Computed values

- orthorhombic La4 Li1 Ni1 O8 in No. 65: r2SCAN+U highest mode slope 5.5 cm-1/GPa, highest mode Gruneisen parameter 1.20, least Gruneisen parameter of modes from 50 cm-1 0.72, bulk modulus 153 GPa
- orthorhombic Gd2 Hf1 O5 in No. 62: r2SCAN meta-GGA highest mode slope 3.2 cm-1/GPa, highest mode Gruneisen parameter 0.56, least Gruneisen parameter of modes from 50 cm-1 -1.4, bulk modulus 129 GPa
- trigonal dimolybdenum carbide in No. 162: r2SCAN meta-GGA highest mode slope 3.7 cm-1/GPa, highest mode Gruneisen parameter 1.71, least Gruneisen parameter of modes from 50 cm-1 0.77, bulk modulus 310 GPa; vs experiment: Mo2C (phase not stated): bulk modulus = 307 GPa
- orthorhombic B4 Mn2 Ta1 in No. 71: r2SCAN meta-GGA highest mode slope 3.6 cm-1/GPa, highest mode Gruneisen parameter 1.18, least Gruneisen parameter of modes from 50 cm-1 0.74, bulk modulus 262 GPa
- monoclinic As1 Ba2 N1 Zn1 in No. 11: r2SCAN+rVV10 highest mode slope 6.5 cm-1/GPa, highest mode Gruneisen parameter 0.57, least Gruneisen parameter of modes from 50 cm-1 -0.3, bulk modulus 48 GPa
- tetragonal Al1 In2 Sb3 in No. 119: r2SCAN+rVV10 highest mode slope 6.1 cm-1/GPa, highest mode Gruneisen parameter 0.98, least Gruneisen parameter of modes from 50 cm-1 -1.3, bulk modulus 50 GPa
- alpha-cesium chloride in No. 221: r2SCAN+rVV10 highest mode slope 13.6 cm-1/GPa, highest mode Gruneisen parameter 2.70, least Gruneisen parameter of modes from 50 cm-1 2.7, bulk modulus 21 GPa; vs experiment: bulk modulus = 18 GPa (static compression)
- CuAu-ordered copper indium telluride in No. 115: r2SCAN+rVV10 highest mode slope 4.7 cm-1/GPa, highest mode Gruneisen parameter 1.36, least Gruneisen parameter of modes from 50 cm-1 1.36, bulk modulus 52 GPa; vs experiment: CuInTe2 (chalcopyrite, I-42d): bulk modulus = 45.4 GPa
- LaCoGe in P4/nmm: r2SCAN meta-GGA highest mode slope 5.6 cm-1/GPa, highest mode Gruneisen parameter 1.58, least Gruneisen parameter of modes from 50 cm-1 0.5, bulk modulus 61 GPa
- orthorhombic Cu2 S2 Se1 Si1 in No. 44: r2SCAN meta-GGA highest mode slope 6.8 cm-1/GPa, highest mode Gruneisen parameter 1.03, least Gruneisen parameter of modes from 50 cm-1 -0.7, bulk modulus 82 GPa
- rhombohedral ordered Hg0.2Cd0.8S in No. 160: r2SCAN+rVV10 highest mode slope 6.4 cm-1/GPa, highest mode Gruneisen parameter 1.35, least Gruneisen parameter of modes from 50 cm-1 0.8, bulk modulus 63 GPa
- tetragonal beryllium oxide in No. 136: r2SCAN meta-GGA highest mode slope 3.6 cm-1/GPa, highest mode Gruneisen parameter 0.77, least Gruneisen parameter of modes from 50 cm-1 -1.47, bulk modulus 211 GPa; vs experiment: BeO (wurtzite, P63mc): bulk modulus = 222.83 GPa (298 K, isothermal, Hill average from single-crystal constants, ultrasonic pulse)
- cubic ordered Cd0.75Zn0.25S in No. 215: r2SCAN meta-GGA highest mode slope 6.6 cm-1/GPa, highest mode Gruneisen parameter 1.43, least Gruneisen parameter of modes from 50 cm-1 -2.2, bulk modulus 65 GPa
- MgGaAlTe4 in I-4: r2SCAN+rVV10 highest mode slope 6.5 cm-1/GPa, highest mode Gruneisen parameter 0.65, least Gruneisen parameter of modes from 50 cm-1 -0.2, bulk modulus 32 GPa
- HfS in I41md: r2SCAN meta-GGA highest mode slope 3.1 cm-1/GPa, highest mode Gruneisen parameter 1.37, least Gruneisen parameter of modes from 50 cm-1 1.37, bulk modulus 161 GPa
- hexagonal Sn3 Ti5 in No. 193: r2SCAN meta-GGA highest mode slope 5.0 cm-1/GPa, highest mode Gruneisen parameter 1.78, least Gruneisen parameter of modes from 50 cm-1 0.6, bulk modulus 114 GPa
- ThCr2Si2-type BaRh2As2: r2SCAN meta-GGA highest mode slope 4.2 cm-1/GPa, highest mode Gruneisen parameter 1.40, least Gruneisen parameter of modes from 50 cm-1 0.9, bulk modulus 81 GPa
- tetragonal Ba1 Ge3 Rh1 in No. 107: r2SCAN meta-GGA highest mode slope 5.3 cm-1/GPa, highest mode Gruneisen parameter 2.12, least Gruneisen parameter of modes from 50 cm-1 1.2, bulk modulus 85 GPa
- triclinic B6 O16 Si2 Sr3 in No. 2: r2SCAN meta-GGA highest mode slope 5.5 cm-1/GPa, highest mode Gruneisen parameter 0.37, least Gruneisen parameter of modes from 50 cm-1 -0.1, bulk modulus 92 GPa
- monoclinic ferric arsenate: r2SCAN+U highest mode slope 3.9 cm-1/GPa, highest mode Gruneisen parameter 0.32, least Gruneisen parameter of modes from 50 cm-1 -2.4, bulk modulus 78 GPa
- monoclinic F4 In1 V1 in No. 15: r2SCAN+U highest mode slope 2.0 cm-1/GPa, highest mode Gruneisen parameter 0.12, least Gruneisen parameter of modes from 50 cm-1 -0.07, bulk modulus 34 GPa
- tetragonal ordered Mg0.5Cd0.5Te in No. 115: r2SCAN+rVV10 highest mode slope 8.0 cm-1/GPa, highest mode Gruneisen parameter 1.25, least Gruneisen parameter of modes from 50 cm-1 1.25, bulk modulus 40 GPa
- CaCN2 in R-3m: r2SCAN meta-GGA highest mode slope 8.9 cm-1/GPa, highest mode Gruneisen parameter 0.30, least Gruneisen parameter of modes from 50 cm-1 -0.08, bulk modulus 70 GPa
- θ-dinickel silicide: r2SCAN meta-GGA highest mode slope 3.0 cm-1/GPa, highest mode Gruneisen parameter 1.62, least Gruneisen parameter of modes from 50 cm-1 -0.7, bulk modulus 225 GPa; vs experiment: Ni2Si (orthorhombic Pbnm, Pnma): bulk modulus = 147 GPa (x-ray diffraction)